First-principles data

r2SCAN+rVV10 predicts that hexagonal Hf$_{2}$HgC [P6$_{3}$/mmc, No. 194] has a volume of the unit cell of 136.2 Å³, a number of atoms in the cell of 8 and a volume per atom of 17.02 Å³.
DFT-r2SCAN gives tetragonal PrPt$_{3}$B [P4mm, No. 99] a unit cell volume of 82.95 Å³ and a number of formula units Z of 1.
DFT-PBEsol gives orthorhombic Sr$_{2}$Cu$_{2}$O$_{5}$ [Ima2, No. 46] a unit cell volume (Z = 4) of 460.8 Å³.
DFT-r2SCAN predicts that monoclinic BaRh$_{2}$Si$_{9}$ [C2/c, No. 15] has a volume of the conventional unit cell (Z = 4) of 832.3 Å³ and a volume per atom of 17.34 Å³.
DFT-r2SCAN predicts that trigonal Co$_{2}$TiS$_{4}$ [P$\bar{3}$m1, No. 164] has a conventional cell volume (7 atoms) of 129.8 Å³.
PET-OMat-S (machine-learned potential) gives orthorhombic FeCoNi$_{3}$ [Cmcm, No. 63] a cell volume of 219.3 Å³ and a number of formula units Z of 4.
DFT-PBEsol gives rhombohedral Ba$_{2}$MgCu [R3m, No. 160] a unit cell volume (hexagonal axes) of 469.5 Å³, a number of atoms in the cell of 12 and a volume per atom of 39.12 Å³.
r2SCAN+D3(BJ)-ATM predicts that monoclinic Sn$_{4}$GeSe$_{10}$ [C2/m, No. 12] has a cell volume V of 777.6 Å³ and a number of formula units Z of 2.
DFT-r2SCAN predicts that orthorhombic TaSn [Pmma, No. 51] has a unit cell volume of 2116 Å³ and a number of formula units Z of 40.
WC gives MgSiPAs [I212121] a cell volume of 352.2 Å³ and a number of atoms in the cell of 16.
optB88-vdW gives NaSbSeS [P2/m] a cell volume (8 atoms) of 196.5 Å³.
DFT-PBEsol predicts that tetragonal La$_{4}$Sc$_{2}$O [I4/mmm, No. 139] has a volume of the conventional unit cell of 406.5 Å³ and a number of atoms in the cell of 14.
PBE+U gives Eu3Al2Ge4O14 [P321] a cell volume of 303.8 Å³ and a number of atoms in the cell of 23.
r2SCAN+rVV10 predicts that monoclinic TlPaOBr$_{4}$ [C2/m, No. 12] has a unit cell volume of 423.5 Å³ and a number of atoms in the cell of 14.
DFT-r2SCAN gives zircon-type scandium(III) phosphate a unit-cell volume (24 atoms) of 251.5 Å³.
DFT-r2SCAN predicts that Zr2WNi9 [P-4m2] has a volume of the unit cell (Z = 1) of 150.7 Å³.